monoclinic CaLaCuMnO6 (space group #7) was studied in r2SCAN+rVV10, where its volume of the unit cell (20 atoms) equals 218.6 Å³.

cubic Al3GaN4 (space group #221) was studied in MS2, where its volume of the unit cell equals 69.12 Å³ and its number of formula units Z equals 1.

tetragonal Ra2GaO3Cl (space group #129) was studied in DFT-r2SCAN, where its volume of the unit cell equals 266.4 Å³ and its number of atoms in the cell equals 14.

GeCr2O4 (space group I212121) was studied in PBE+U, where its volume of the unit cell (Z = 8) equals 690.5 Å³ and its volume per atom equals 12.33 Å³.